PBEsol gives InSb (#123) a cell volume (2 atoms) of 56.08 Å³.
LDA gives PbAgCs2BrCl5 (#79) a cell volume of 580.7 Å³ and a number of atoms in the cell of 20.
PBEsol gives MoHf2SiC4 (#156) a cell volume of 107.5 Å³, a number of formula units Z of 1 and a volume per atom of 13.44 Å³.
MACE-MPA-0+D3(BJ) (machine-learned potential) predicts that BiBa6Na2SbO12 (#148) has a cell volume (hexagonal axes) of 1137 Å³, a number of atoms in the cell of 66 and a volume per atom of 17.22 Å³.
r2SCAN gives Mg2ZrCrN4 (P2/m) a cell volume (Z = 1) of 82.89 Å³.
PBEsol gives wurtzite CdTe a cell volume of 136.9 Å³, a number of formula units Z of 2 and a volume per atom of 34.23 Å³.
BEEF-vdW predicts that Mg2Cd2STe3 (Cm) has a cell volume (16 atoms) of 525.7 Å³.
vdW-DF-cx gives Ba4Ge3S9Cl2 (#173) a cell volume of 982.8 Å³ and a number of atoms in the cell of 36.
PW91+U predicts that pyrochlore Ta2Cd2O7 has a cell volume of 1162 Å³, a number of atoms in the cell of 88 and a volume per atom of 13.20 Å³.
PBEsol predicts that BaSrGeO4 (P212121) has a cell volume of 431.2 Å³, a number of atoms in the cell of 28 and a volume per atom of 15.40 Å³.
r2SCAN+rVV10 predicts that VSnYS5 (#6) has a cell volume of 997.9 Å³ and a number of formula units Z of 6.
r2SCAN+rVV10 gives Te2SO7 (Pmn21) a cell volume (20 atoms) of 273.4 Å³.
GFN1-xTB (tight binding) gives GaN (#136) a cell volume of 108.9 Å³ and a number of atoms in the cell of 8.
BLYP gives HfO2 (P42/nmc) a cell volume of 70.64 Å³, a number of atoms in the cell of 6 and a volume per atom of 11.77 Å³.
r2SCAN gives ordered Hf0.5Zr0.5C (#227) a cell volume (64 atoms) of 817.9 Å³ and a volume per atom of 12.78 Å³.
PET-OMAD-S+D3(BJ) (machine-learned potential) predicts that K2TeCl3Br3 (#160) has a cell volume (hexagonal axes) of 782.8 Å³ and a number of atoms in the cell of 27.